Simulation summary

1. a-O-In (40 at.% In, balance O), vanadium atom occupying an indium site, averaged over sites: r²SCAN (remark: the same calculation in HSE06 failed its lab check; a learned potential made the glass) ε(+2/+1) − Ev 1.51 eV, ε(+1/0) − Ev 2.15 eV
2. tricadmium silicate (space group P4/nmm), P_Si: HSE06 ε(+1/0) − Ev 2.50 eV, Ec − ε(+1/0) 0.02 eV
3. monoclinic gallium oxide, F_O–Fe_Ga pair: PBE0 ε(+2/+1) − Ev 0.70 eV, ε(+1/0) − Ev 3.43 eV
4. apatite-type Ba5V3O12F, Cl_O, Wyck. 12i, x/a = 0.09, y/b = 0.35, z/c = 0.58: HSE06 ε(+1/0) − Ev 3.35 eV, Ec − ε(+1/0) 2.34 eV
5. BaTe2O6 (space group Cmcm), Cl_O, multiplicity 4, Wyckoff letter c, fractional position 0, 0.73, 0.25: DD-RSH-CAM ε(+1/−1) − Ev 3.45 eV, Ec − ε(+1/−1) 1.09 eV
6. Ag2HgGeSeS3 (space group Cm), V_S, Wyck. 4b, frac. coords. 0.37 0.28 0.25: r2SCAN with HSE06 band edges (remark: further charges may be stable) ε(+2/0) − Ev 0.52 eV, Ec − ε(+2/0) 0.53 eV
7. Li2Ti6O13 (space group C2/m), Ti on Li's site: HSE06 ε(+3/+2) − Ev 2.09 eV, Ec − ε(+3/+2) 2.54 eV
8. Bi2S6O21 (space group P-1), V_O, Wyck. 2i, x/a = 0.23, y/b = 0.7, z/c = 0.03: DD-RSH-CAM (remark: further charges may be stable) ε(−1/−2) − Ev 6.72 eV, Ec − ε(−1/−2) 1.69 eV